Simulation summary

We ran r2SCAN with HSE06 band edges on Al_Mg in Mg3Rb4H10 (space group Cmce) (4a position, fractional coordinates 0, 0, 0, equilibrated with the crystal's decomposition phases) (remark: further charges may be stable) and found that its E_form at the VBM (q = +1) is -2.29 eV and its E_form at the VBM (q = -1) is 6.26 eV.

When Ni_Si in beta-K2SO4-type barium orthosilicate (at the chemical potential limit most favorable to the defect) is calculated with r2SCAN with HSE06 band edges, the E_form at the VBM (q = -1) is 3.09 eV, the E_form at the VBM (q = -2) is 7.00 eV and the E_form at the VBM (q = -3) is 12.32 eV.

When Mg_Cu in ScCuSrSe3 (space group P21/m) (at the chemical potential limit most favorable to the defect) is calculated with r2SCAN with HSE06 band edges, the E_form at the VBM (q = +1) is 0.29 eV and the E_form at the VBM (q = 0) is 1.56 eV.

We ran r2SCAN+rVV10 with HSE06 band edges on Ti_Si in silicon disulfide (SiS2) (space group P21/c) (at the chemical potential limit most favorable to the defect) and found that its E_form at the VBM (q = +2) is 1.49 eV, its E_form at the VBM (q = +1) is 0.85 eV, its E_form at the VBM (q = 0) is 0.96 eV, its E_form at the VBM (q = -1) is 3.98 eV and its E_form at the VBM (q = -2) is 8.46 eV.

We ran r2SCAN with HSE06 band edges on Nd_i in PbFCl-type neodymium oxychloride (at the chemical potential limit most favorable to the defect) and found that its E_form at the VBM (q = -3) is 23.70 eV.

When Al_Zr in ZrY2CaO6 (space group R3) (at the chemical potential limit most favorable to the defect) is calculated with r2SCAN with HSE06 band edges (remark: further charges may be stable), the E_form at the VBM (q = 0) is 2.32 eV and the E_form at the VBM (q = -1) is 3.90 eV.

When V_In in InSiTe3 (space group C2/m) (at the chemical potential limit most favorable to the defect) is calculated with r2SCAN+rVV10 with HSE06 band edges (remark: further charges may be stable), the E_form at the VBM (q = +3) is 1.24 eV, the E_form at the VBM (q = +2) is 1.15 eV, the E_form at the VBM (q = +1) is 1.32 eV, the E_form at the VBM (q = 0) is 1.91 eV, the E_form at the VBM (q = -1) is 2.52 eV and the E_form at the VBM (q = -2) is 2.90 eV.

When V_Ca in Zr2HfCa3N6 (space group C2/m) (Wyckoff 2a (0, 0, 0), at the chemical potential limit that most favors the defect) is calculated with r2SCAN with HSE06 band edges (remark: further charges may be stable), the E_form at the VBM (q = +2) is 3.80 eV, the E_form at the VBM (q = +1) is 4.57 eV and the E_form at the VBM (q = -2) is 4.18 eV.

When V_Hf in lithium hafnate (Li2HfO3) (space group C2/c) (at the chemical potential limit most favorable to the defect) is calculated with r2SCAN with HSE06 band edges, the E_form at the VBM (q = -3) is 11.08 eV and the E_form at the VBM (q = -4) is 13.40 eV.

When Ba_i in TiBa3S5 (space group I4/mcm) (at the chemical potential limit most favorable to the defect) is calculated with r2SCAN+rVV10 with HSE06 band edges (remark: further charges may be stable), the E_form at the VBM (q = +2) is 1.53 eV and the E_form at the VBM (q = +1) is 3.12 eV.

We ran r2SCAN with HSE06 band edges on Li_Mg in Sn2MgO3 (space group Pnma) (at the chemical potential limit most favorable to the defect) and found that its E_form at the VBM (q = 0) is 0.67 eV and its E_form at the VBM (q = -1) is 0.71 eV.

We ran r2SCAN with HSE06 band edges on V on Cu's site in Cu3VTe3S (space group R3m) (in the growth that favours it most) and found that its E_form at the VBM (q = +2) is 2.10 eV, its E_form at the VBM (q = +1) is 1.52 eV, its E_form at the VBM (q = 0) is 1.78 eV, its E_form at the VBM (q = -1) is 2.56 eV and its E_form at the VBM (q = -2) is 3.67 eV.